{"compound": "tetragonal Cs2NiSb2", "space_group": "I4/mmm, tetragonal", "method": "DFT (r2SCAN)", "remark": "the magnetic order is undecided", "total magnetic moment [μB/formula unit]": 0.17}